Si: silicon with 3 H added and 1 Si removed, in charge state +1, structure 87e631; PBEsol; E − E_start -2.33 eV